| crystal | space group | case | theory | theoretical band-gap energy [eV] |
|---|---|---|---|---|
| ordered Hf0.2Zr0.8N | I4/mmm | ε_biax = -2.4% in the (001) plane | EV93 | 0.00 |
| Ca2MnBr6 | P-31m | - | HSE06 | 5.07 |
| Pd(IO3)2 | Pbca | using the r2SCAN-rVV10 relaxed structure | DD-RSH-CAM with spin-orbit coupling | 4.27 |
| ordered Ba2HgAs0.5P1.5 | P1 | 44% unlike-species pairs, Cm ordering | r2SCAN | 0.49 |